Computed values

1. Ga2MnSTe3 (space group No. 1), evaluated at temperature T = 600 K: r2SCAN+rVV10 3rd-order/2nd-order force ratio in percent for thermal displacements with classical statistics 28, percent 4-phonon contribution to τ⁻¹ of heat-carrying phonons 17, tunnelling contribution as a percentage of thermal conductivity 3
2. As4Ga2Sr3 (space group No. 15), evaluated at temperature T = 600 K: r2SCAN+rVV10 3rd-order/2nd-order force ratio in percent for thermal displacements with classical statistics 27, percent 4-phonon contribution to τ⁻¹ of heat-carrying phonons 14, tunnelling contribution as a percentage of thermal conductivity 25
3. Ba6O5F (space group C2/m), at 300 K: r2SCAN 3rd-order/2nd-order force ratio in percent for thermal displacements with classical statistics 22, percent 4-phonon contribution to τ⁻¹ of heat-carrying phonons 11
4. beta-Y2NCl3 (space group C2/m), at 600 K: r2SCAN 3rd-order/2nd-order force ratio in percent for thermal displacements with classical statistics 23, percent 4-phonon contribution to τ⁻¹ of heat-carrying phonons 11, tunnelling contribution as a percentage of thermal conductivity 12
5. AlCs3O3 (space group No. 14), evaluated at temperature T = 300 K: r2SCAN 3rd-order/2nd-order force ratio in percent for thermal displacements with classical statistics 19, percent 4-phonon contribution to τ⁻¹ of heat-carrying phonons 18, tunnelling contribution as a percentage of thermal conductivity 41
6. O4TiZn2 (space group No. 227), evaluated at temperature T = 600 K: r2SCAN 3rd-order/2nd-order force ratio in percent for thermal displacements with classical statistics 24, percent 4-phonon contribution to τ⁻¹ of heat-carrying phonons 18, tunnelling contribution as a percentage of thermal conductivity 19
7. BiMnO5P (space group No. 2), evaluated at temperature T = 600 K: r2SCAN+U 3rd-order/2nd-order force ratio in percent for thermal displacements with classical statistics 20, percent 4-phonon contribution to τ⁻¹ of heat-carrying phonons 16, tunnelling contribution as a percentage of thermal conductivity 27